Computed values

| formula | symmetry | functional | result | lab value |
|---|---|---|---|---|
| r-BN | R3m | r2SCAN+rVV10 | G-modulus 102 GPa; Young's modulus E 248 GPa; Poisson coefficient 0.22; D_calc 2.34 g/cc; bulk modulus of elasticity 35.6 GPa; universal anisotropy factor AU 65 | density 2.25 g/cm³ (rhombohedral), bulk modulus 33.4 GPa (rhombohedral, energy-dispersive XRD); BN (cubic, F-43m): shear modulus 409 GPa, Poisson's ratio 0.15; BN (hexagonal, P63/mmc): Young's modulus 33.9 GPa (ceramic, 296 K, hot-pressed, anisotropic, perpendicular direction) |
| LuZnAl | Imma | GGA-PBEsol | lowest q = 0 optical phonon frequency ν_opt (minus sign if imaginary) 101.9 cm-1; λep 0.389; electron mean free path λ (300 K) 6.257 nm | - |
| Sr2Ir3AuSn4 | P-4m2 | r²SCAN | volume-normalized absorption cross section of a small nanosphere in water (400–700 nm) 28 μm²/μm³; volume-normalized absorption cross section of a small nanosphere in water (700–1350 nm) 5.6 μm²/μm³ | - |
| cubic PbS (110) covered by cubic ZnS (110) | - | r2SCAN+rVV10 with HSE06 band edges | VBO (ZnS relative to PbS) -1.10 eV; CBO (ZnS relative to PbS) 1.86 eV | - |